r2SCAN with HSE06 band edges predicts that a C dopant on a Ge site (CGe) in Ge7Si25 [P1, triclinic] (site 1a at 0.87 0.37 0.75, in the growth that favours it most) has a formation energy ΔEf with the Fermi level at the center of the bandgap of 2.12 eV. optB88-vdW predicts that barium boride [Pm-3m, cubic] has a polycrystalline shear modulus G of 132 GPa, a Young's modulus (isotropic average) of 305 GPa, an isotropic Poisson ratio ν of 0.155, a C11 of 385 GPa, a C12 of 28.4 GPa and a C13 of 28.4 GPa. In the lab, it shows a Young's modulus of 385 GPa (CaB6 type). r2SCAN+rVV10 gives Rb2LaBiTe4 [P2/m, monoclinic] a zz component of the La electric-field-gradient tensor in its principal axis system of 2.70 ×10²¹ V/m², a quadrupole asymmetry parameter for lanthanum of 0.36, a La quadrupolar coupling constant CQ (absolute value) of 13.4 MHz, a highest nuclear quadrupole resonance frequency of lanthanum of 2.84 MHz, a zz component of the Bi electric-field-gradient tensor in its principal axis system of 6.32 ×10²¹ V/m² and a quadrupole asymmetry parameter for bismuth of 0.72. r2SCAN predicts that ZnSO4·H2O [C2/c, monoclinic] has a bulk modulus K of 62 GPa. r2SCAN gives CdSb2O6 [P-31m] an rms thermal displacement of Cd atoms parallel to c at 298 K of 0.079 Å, a √⟨u_⊥c²⟩ of Cd at 298 K of 0.083 Å, an rms thermal displacement of Sb atoms parallel to c at 298 K of 0.074 Å, a √⟨u_⊥c²⟩ of Sb at 298 K of 0.058 Å, an rms thermal displacement of O atoms parallel to c at 298 K of 0.086 Å and a √⟨u_⊥c²⟩ of O at 298 K of 0.079 Å. MACE-MPA-0 (machine-learned potential) predicts that fluorite-type nickel disilicide (+0.75% biaxial strain in the (110) plane) (remark: without LO-TO splitting) has a top zone-centre optical mode of 273 1/cm. HSE06 gives Na4ZnP2 [R-3m, rhombohedral] a theoretical E_gap of 1.61 eV. HSE06 predicts that YZrIrO6 [P21/c, monoclinic] has a magnetic moment per atom of 0.00 μ_B/atom. r2SCAN+D4 predicts that Bi2SO6 [Ccce, orthorhombic] has a lowest ω_opt(Γ) (< 0 if imaginary) of -25.79 1/cm, a one-third of the trace of the high-frequency dielectric tensor of 4.795 and a long-wavelength refractive index n∞ averaged over polarisation directions of 2.190. HSE06 gives Y3C2 [R-3m] a density of states within about 0.2 eV of the Fermi energy of 0.199 states/eV per atom, a polycrystalline shear modulus in the Voigt-Reuss-Hill approximation of 18.91 GPa, a Hill-averaged Young's modulus of 51.09 GPa, a C11 of 170.1 GPa, a C12 of 47.89 GPa and a C13 of 10.45 GPa. r2SCAN+rVV10 with HSE06 band edges gives N on S's site in W3Se4S2 [P-6m2] (in the growth that favours it most) (remark: The perfect crystal gains by a distortion that a defect or a carrier set off in another calculation, so it is probably unstable at 0 K, and these numbers are for the undistorted form) an E_form at the VBM (q = 0) of 1.52 eV and an E_form at the VBM (q = -1) of 1.74 eV. HSE12 gives a neutral Si-on-Mo antisite (site 2 of 4) in W2Mo4C5Si [P3m1] (48-atom cell) a density of states within about 0.4 eV of the Fermi energy of 0.219 states/eV per atom. r2SCAN+rVV10 gives Ni3B(010) [Pnma] on BeTe(110) [F-43m] a minimum distance across the interface d_min of 2.09 Å and a dipole potential step across the interface of 0.41 eV. r2SCAN+U gives InTiO3 [P-1, triclinic] a shear modulus μ of 68 GPa and a Young's modulus of 181 GPa. HSE06 predicts that dinitrogen tetraoxide [P21/c, monoclinic] has a theoretical E_gap of 4.21 eV. r2SCAN+U predicts that K2NpCl7 [C2/c] has a normalized first moment of the occupied Cl 3p projected density of states about the VBM of -1.57 eV. r2SCAN shifted to the HSE06 gap gives NaPu(CO3)2 [Pmc21, orthorhombic] a direct absorption edge (α = 1 μm⁻¹) of 3.57 eV, a theoretical E_onset − Eg of 0.24 eV, a direct absorption edge (α = 10 μm⁻¹) of 6.27 eV, a direct absorption coefficient at 589 nm of 0.00 per μm and an ideal solar cell efficiency for a 0.5 μm thick absorber with direct absorption only of 0.8 %. r2SCAN gives MnInCrSe3 [Cmcm, orthorhombic] a ρλ along the worst axis of 98.0 ×10⁻¹⁶ Ω m² and a transport spin polarization of -4 %. r2SCAN with HSE06 band edges gives the a-SiO2/Sn3Pt interface (remark: a learned potential made the glass; doubtful) a ΦBp of 4.966 eV. r2SCAN with HSE06 band edges predicts that an O vacancy defect (VO) in N-niobia (site 4i at 0.3 0 0.78) (remark: further charges may be stable; By its imaginary polar vibration the perfect crystal would distort at 0 K, and these numbers are for the undistorted form) has a zero-phonon line energy E_ZPL for capture of a hole by the defect with charge +1 of 2.30 eV, a Franck–Condon relaxation energy on hole trapping by the +1 charge state of 0.95 eV, a mean phonon energy of the q → q + 1 hole-capture transition with q = +1 of 80 meV, a lower limit on the Huang–Rhys factor for hole capture by a center of charge +1 of 11.8 and a peak emission energy Eem for hole capture at charge +1 (if radiative) of 1.35 eV. r2SCAN gives ScMgHfFe [P4mm, tetragonal] a saturation magnetization of 0.14 T and a spin polarisation at the Fermi level of 56 %. HSE06 predicts that a (10-10) film of Li3LaAs2 (about 11 Å thick) has an electron affinity χ of 3.44 eV. r2SCAN+rVV10 predicts that CdAsCl [P21/m] has a volume of 24.6 Å³/atom. optB86b-vdW gives Pb5Ge3O11 [P3] a ΔHf of -1.53 eV/atom. r2SCAN+U predicts that Tl2CoNp3O12 [P-1] has a 6s-projected electron count per Tl site in the occupied bands of 1.9, a normalized first moment of the occupied Tl 6s projected density of states about the VBM of -3.16 eV, a 6p-projected electron count per Tl site in the occupied bands of 0.4, a normalized first moment of the occupied Tl 6p projected density of states about the VBM of -2.65 eV, a 3d-projected electron count per Co site in the occupied bands of 6.7 and a normalized first moment of the occupied Co 3d projected density of states about the VBM of -4.73 eV. r2SCAN gives Sr2FeCrAsO3 [P4/nmm] (at 300 K) a median speed of the phonons responsible for heat conduction along the hardest heat-flow direction of 2.2 km s⁻¹ and a median τ of heat-carrying phonons along the direction of lowest κ of 33 ps. r2SCAN+SOC gives BaHgP2O7 [P-1] an energy separation of the spin-split valence bands of 0.00 meV, a VB spin-splitting coefficient α of 0.00 eV Å, a conduction-band spin splitting Δc of 0.00 meV and a CB spin-splitting coefficient α of 0.00 eV Å. r2SCAN+rVV10 with HSE06 band edges gives Co on Mg's site in MgCdZn2Te4 [I-42m] (remark: further charges may be stable) a zero-phonon line energy E_ZPL for capture of a hole by the defect with charge -1 of 1.62 eV, a Franck–Condon relaxation energy on hole trapping by the -1 charge state of 0.17 eV, a mean phonon energy of the q → q + 1 hole-capture transition with q = -1 of 16 meV, a lower limit on the Huang–Rhys factor for hole capture by a center of charge -1 of 10.7, a classical hole capture barrier (q = -1) of 3.03 eV and a peak emission energy Eem for hole capture at charge -1 (if radiative) of 1.45 eV. r2SCAN+U gives Cs2PbMnF6 [Fm-3m] a magnetic moment per atom of 0.00 μ_B/atom. r2SCAN predicts that Zr–Nb glass (78 at.% Zr and 22 at.% Nb) (remark: a learned potential made the glass) has a constant-volume specific heat (harmonic approximation, 100 K) of 0.203 J/g·K, a constant-volume specific heat (harmonic approximation, 150 K) of 0.237 J/g·K, a constant-volume specific heat (harmonic approximation, 200 K) of 0.251 J/g·K, a constant-volume specific heat (harmonic approximation, 250 K) of 0.259 J/g·K, a constant-volume specific heat (harmonic approximation, 300 K) of 0.263 J/g·K and a constant-volume specific heat (harmonic approximation, 400 K) of 0.267 J/g·K. r2SCAN+U gives Li3VCl6 [C2, monoclinic] a saturation magnetization of 0.12 T. r2SCAN gives NiRhSn2 [P-3m1, trigonal] a DOS at EF of 0.43 per eV per atom.